Computed values

GeS, neutral vacancy on the Ge sublattice in a sheet, 32-atom supercell / DFT-HSE06 / thickness t measured between outermost atomic centres: 2.166 Å / average outward relaxation of the first-neighbor shell around the defect: -0.182 Å / maximum host-atom displacement: 1.188 Å